{"formula": "cubic AuMg7", "sg": "Fm-3m, #225", "xc": "DFT (r2SCAN)", "density of states at the Fermi level [per eV per atom]": 0.45}
{"formula": "orthorhombic PtS5Ta", "sg": "Cmcm, #63", "xc": "r2SCAN+rVV10", "density of states at the Fermi level [per eV per atom]": 0.19}
{"formula": "monoclinic Ba3In7Pt4", "sg": "C2/m, #12", "xc": "DFT (r2SCAN)", "density of states at the Fermi level [per eV per atom]": 0.41}
{"formula": "tetragonal Co3CuGe4La2", "sg": "P-4m2, #115", "xc": "DFT (r2SCAN)", "density of states at the Fermi level [per eV per atom]": 0.65}
{"formula": "monoclinic Ga3Mg2Zn2", "sg": "C2/m, #12", "xc": "DFT (r2SCAN)", "density of states at the Fermi level [per eV per atom]": 0.32}
{"formula": "Mg6Al7", "sg": "R-3m", "xc": "DFT (r2SCAN)", "density of states at the Fermi level [per eV per atom]": 0.37}
{"formula": "tetragonal Fe2PrSi2", "sg": "I4/mmm, #139", "xc": "DFT (r2SCAN)", "density of states at the Fermi level [per eV per atom]": 0.30}
{"formula": "YAl2", "sg": "P63/mmc", "xc": "DFT (r2SCAN)", "density of states at the Fermi level [per eV per atom]": 0.49}
{"formula": "tetragonal Co2HfY", "sg": "P4/mmm, #123", "xc": "DFT (r2SCAN)", "density of states at the Fermi level [per eV per atom]": 0.42}
{"formula": "ZrPd5Sb", "sg": "P4/mmm", "xc": "DFT (r2SCAN)", "density of states at the Fermi level [per eV per atom]": 0.29}
{"formula": "tetragonal Ge2Pd2Tb", "sg": "I4/mmm, #139", "xc": "DFT (r2SCAN)", "density of states at the Fermi level [per eV per atom]": 0.46}
{"formula": "tetragonal CrPd14Sc", "sg": "P4/mmm, #123", "xc": "DFT (r2SCAN)", "density of states at the Fermi level [per eV per atom]": 1.23}
{"formula": "monoclinic P2SbTe3Y6", "sg": "C2/m, #12", "xc": "r2SCAN+rVV10", "density of states at the Fermi level [per eV per atom]": 0.29}
{"formula": "hexagonal Mg3PdPt2Sc3", "sg": "P-62m, #189", "xc": "DFT (r2SCAN)", "density of states at the Fermi level [per eV per atom]": 0.91}
{"formula": "orthorhombic Co5P3Yb", "sg": "Pnma, #62", "xc": "DFT (r2SCAN)", "density of states at the Fermi level [per eV per atom]": 0.58}
{"formula": "tetragonal BiPd4Sb3Sr2", "sg": "P-4m2, #115", "xc": "DFT (r2SCAN)", "density of states at the Fermi level [per eV per atom]": 0.39}